According to DFT-r2SCAN, ScAl2B4 [#166] has a magnetic moment of 0.00 μB per formula unit.

According to PBE0, LuInO3 [#185] has a total spin moment per formula unit of 0.00 μB.

At the DFT-r2SCAN level, V2Te3 [#167] shows a total spin moment of 4.05 μB/formula unit.

At the r2SCAN+rVV10 level, MgZnPN3 [#9] shows a magnetic moment per formula unit of 0.00 μB.